Simulation summary

At the r2SCAN + SOC level, holes in Mg2Ga2Se5 (P-3m1) (remark: The undoped crystal's own electrons and holes change the coefficient by 10 μV/K or more up to 10¹⁸ per cm³ at 900 K, and the second set's often at heavier doping and lower temperature too. Those values hang on the gap, and on giving electrons and holes the same relaxation time. r2SCAN usually makes a gap too narrow. HSE06 gives these bands a gap of 1.24 eV) shows a peak τ-scaled power factor σS²/τ at 300 K under the constraint abs(S) ≥ 100 μV K⁻¹ of 2.5 ×10¹⁰ W/(m K² s).
At the r2SCAN+rVV10 with HSE06 band edges level, Ti on Si's site in orthorhombic SiS2 (Ibam) (in the growth that favours it most) shows a formation energy at the VBM for charge state 0 of 0.89 eV and a formation energy at the VBM for charge state -1 of 3.82 eV.
At the r2SCAN level, AlFeNiTa (F-43m) shows an elastic stiffness constant C<sub>11</sub> of 304 GPa, an elastic stiffness constant C<sub>12</sub> of 153 GPa and an elastic stiffness constant C<sub>44</sub> of 131 GPa.
According to r2SCAN+rVV10, AlInSrTe<sub>4</sub> (P4/nbm) (600 K) has a Λ<sub>median</sub> of heat-carrying phonons of 16 nm, a median group velocity of heat-carrying phonons of 1.6 km s⁻¹ and a median τ of heat-carrying phonons of 8.6 ps.
According to r2SCAN with HSE06 band edges, V<sub>B</sub> in Ag<sub>2</sub>AlBSe<sub>4</sub> (I-4) (defect formation energy minimized over growth conditions) (remark: further charges may be stable) has a formation energy at the VBM for charge state +3 of 2.23 eV, a formation energy at the VBM for charge state +2 of 2.49 eV, a formation energy at the VBM for charge state +1 of 2.21 eV, a formation energy at the VBM for charge state -1 of 2.60 eV and a formation energy at the VBM for charge state -3 of 4.96 eV.
At the rev-vdW-DF2 level, NbWCN (Pm) (-1.5% biaxial strain in the (001) plane, other dimensions held) shows a DOS within ~0.2 eV of E<sub>F</sub> of 0.290 states/eV per atom.
According to r2SCAN+rVV10 with HSE06 band edges, Im-3m Mo(111) on P21/c Ba2Bi2O5(10-1) (remark: this method failed a lab check: a barrier's change between two metals on one substrate) has a Schottky barrier to the conduction band of -0.04 eV and a Schottky barrier to the valence band of 2.76 eV.
According to r2SCAN, Mn4Co8Al3Ge (R-3m) has an electric field gradient V<sub>zz</sub> at Ge of -0.23 ×10²¹ V/m², a η of the EFG at Ge of 0.00, an abs(C<sub>Q</sub>) for Ge of 1.07 MHz and a highest-frequency Ge NQR line of 0.178 MHz.